Simulation summary

MgSnO2 [P4mm, No. 99] | rev-vdW-DF2 | unit cell volume (Z = 3): 197.9 Å³
GaAlSb2 [P3m1, No. 156] | r²SCAN | unit cell volume (12 atoms): 349.8 Å³
In2BiSe [Fddd] | HSE | unit cell volume: 887.9 Å³ | number of formula units Z: 8
Ge2ZrTiO6 [I4mm, No. 107] | rSCAN | unit cell volume: 266.9 Å³ | number of formula units Z: 2
Co3B (tricobalt boride) [I-4, No. 82] | r²SCAN | unit cell volume (32 atoms): 293.8 Å³ | volume per atom: 9.180 Å³
ZrTaIr2 [Pm, No. 6] | GGA-PBEsol | unit cell volume (4 atoms): 67.78 Å³
C5H13N3O3 [P-1, No. 2] | PET-OMat-S+D3(BJ) (machine-learned potential) | unit cell volume: 426.3 Å³ | number of atoms in the cell: 48 | volume per atom: 8.882 Å³
B1 indium nitride | WC | unit cell volume: 102.7 Å³ | number of atoms in the cell: 8 | volume per atom: 12.84 Å³
La2RuAlO6 [P4/mmm, No. 123] | PET-OMat-S (machine-learned potential) | unit cell volume (Z = 1): 117.9 Å³
Ba2CaS3 [P-3m1, No. 164] | HISS | unit cell volume: 175.9 Å³ | number of atoms in the cell: 6
TiNi5As [P4/mmm] | GGA-PBEsol | unit cell volume (Z = 1): 84.64 Å³
BaCaHf2O6 [Fm-3m, No. 225] | DFT-LDA | unit cell volume (40 atoms): 543.3 Å³
AlGa2P2Sb [Cm, No. 8] | SOGGA | unit cell volume (Z = 2): 270.0 Å³
Cs2Al2Sb2S [C2/m, No. 12] | TM | unit cell volume: 462.6 Å³ | number of formula units Z: 2
Mg(ClO4)2 (magnesium perchlorate) [I-4m2, No. 119] | r²SCAN | unit cell volume: 258.1 Å³ | number of atoms in the cell: 22
ThNi2Pt3 [P6/mmm, No. 191] | r²SCAN | unit cell volume (Z = 1): 99.24 Å³
PbHg2ZnTe4 [Pmm2, No. 25] | GGA-PBEsol | unit cell volume: 282.3 Å³ | number of atoms in the cell: 8
K6Ag6BrF23 [Fmm2, No. 42] | r²SCAN | unit cell volume: 2483 Å³ | number of atoms in the cell: 144
Mg2Pd [P-3m1, No. 164] | r²SCAN+rVV10 | unit cell volume (6 atoms): 102.9 Å³
K4La3BiO8 [R-3m, No. 166] | r²SCAN | unit cell volume (hexagonal axes): 876.5 Å³ | number of formula units Z: 3
WMoTe4 [P-6m2, No. 187] | rev-vdW-DF2 | unit cell volume: 152.4 Å³ | number of formula units Z: 1
NbWTi2O8 [Pm, No. 6] | MACE-MPA-0 (machine-learned potential) | unit cell volume (Z = 1): 140.4 Å³
HfIr2Si2 [I4/mmm, No. 139] | r²SCAN+rVV10 | unit cell volume: 152.1 Å³ | number of atoms in the cell: 10 | volume per atom: 15.21 Å³
LiMgCo2Mn4S8 [P-42m] | r²SCAN | unit cell volume (Z = 1): 325.4 Å³